Formula & Symmetry & Functional & d ln μ/d ln V of the magnetic moment μ & Bulk modulus of elasticity [GPa] \\
\hline
GdPd2Ge2 & I4/mmm & r2SCAN meta-GGA & 0.04 & 119 \\
La$_2$CoCu$_2$ & No. 12 & r2SCAN meta-GGA & 1.75 & 55.1 \\